Simulation summary

Formula & Symmetry & Functional & Remark & Result \\
\hline
Ti$_2$MnO$_6$ & No. 141 & r2SCAN & the magnetic order is undecided & magnetic moment per formula unit 0.00 μB \\
La3BiSe3 & C2 & r2SCAN+rVV10 & - & total magnetic moment 0.00 μB/formula unit \\
CuLi$_2$N & No. 191 & r2SCAN & - & magnetic moment 0.00 μB per formula unit \\
Al$_2$Co$_8$TaW & No. 156 & WC & another spin order may be lower & net magnetic moment 1.89 μB per formula unit \\
Al$_5$TiY$_4$ & No. 123 & AM05 & another spin order may be lower & total spin moment per formula unit 0.67 μB \\
Co$_8$RuFeZr$_2$ & No. 115 & PBEsol & another spin order may be lower & net moment 14.07 μB/formula unit \\
Fe$_2$Li$_3$O$_5$ & No. 12 & PBE+U & - & total magnetic moment 0.00 μB per formula unit \\
PtNiZr & No. 62 & r2SCAN & - & total magnetic moment 0.00 μB/formula unit \\